Simulation summary

orthorhombic MgGeN2 (Pna21), (010) surface / DD-RSH-CAM, as a correction to r2SCAN+rVV10 / surface electron affinity χ calculated with DD-RSH-CAM 2.01 eV / ionisation energy of the most stable surface (DD-RSH-CAM) 6.90 eV